{"compound": "Sr2InSbN4", "space_group": "C2/m, monoclinic", "method": "PET-MAD-S 1.6+D3(BJ) (machine-learned potential)", "unit cell volume (16 atoms) [Å³]": 228.1}
{"compound": "FeC3O3S", "space_group": "P-1, triclinic", "method": "DFT-r2SCAN", "unit cell volume [Å³]": 562.9, "number of atoms in the cell": 32}
{"compound": "thoreaulite (SnTa2O6)", "method": "DFT-r2SCAN", "unit cell volume [Å³]": 468.9, "number of atoms in the cell": 36}
{"compound": "Ga5N3As2", "space_group": "R3m, rhombohedral", "method": "DFT-PBEsol", "unit cell volume (hexagonal axes) [Å³]": 461.9, "number of atoms in the cell": 30, "volume per atom [Å³]": 15.40}
{"compound": "RbKLiRhH6", "space_group": "P3m1, trigonal", "method": "PET-OMAD-S (machine-learned potential)", "unit cell volume (Z = 1) [Å³]": 142.9}
{"compound": "Heusler LiAg2Sn", "space_group": "Fm-3m, cubic", "method": "DFT-PBEsol", "unit cell volume [Å³]": 280.8, "number of formula units Z": 4}
{"compound": "Zr3Pd2Al", "space_group": "P4/mmm, tetragonal", "method": "PET-MAD-S 1.6 (machine-learned potential)", "remark": "doubtful: it relaxed to a cell whose proportions differ from the given one's by over 8%", "unit cell volume (6 atoms) [Å³]": 111.6, "volume per atom [Å³]": 18.61}
{"compound": "Mg(VO)2(PO4)2", "space_group": "P21/c, monoclinic", "method": "r2SCAN+U", "unit cell volume (Z = 2) [Å³]": 339.6, "volume per atom [Å³]": 11.32}
{"compound": "Mg6ZnGa", "space_group": "Pm-3, cubic", "method": "DFT-PBEsol", "unit cell volume [Å³]": 160.2, "number of atoms in the cell": 8}
{"compound": "KInSbH", "space_group": "R3m, rhombohedral", "method": "PET-OMat-S (machine-learned potential)", "unit cell volume (hexagonal axes) [Å³]": 361.6, "number of atoms in the cell": 12}
{"compound": "PbMgSSe", "space_group": "P4/mmm, tetragonal", "method": "DFT (LDA)", "unit cell volume (Z = 1) [Å³]": 91.10}
{"compound": "Hg2Zn3Te5", "space_group": "P-4m2", "method": "r2SCAN+rVV10", "unit cell volume (20 atoms) [Å³]": 613.0}